First-principles data

SrPd12 [I4/mmm] was studied in DFT-r2SCAN, where its resistivity times mean free path along worst axis equals 13.5 ×10⁻¹⁶ Ω m².

nickel orthoarsenate [Cmce] (at 600 K) was studied in r2SCAN+U, where its cubic forces at classical thermal displacements percent of harmonic equals 22, its four phonon percent of heat carrying phonons scattering equals 6 and its tunnelling percent of conductivity equals 9.

Within DFT-r2SCAN, Mo5V2W5 [C2/m] is found to have a resistivity times mean free path along worst axis of 9.96 ×10⁻¹⁶ Ω m².

Ag2Cu3Zn4 [C2/m] was studied in DFT-r2SCAN, where its colour CIELAB (L*) equals 85, its colour CIELAB (a*) equals 4, its colour CIELAB (b*) equals 9 and its colour CIELAB (C*) equals 10.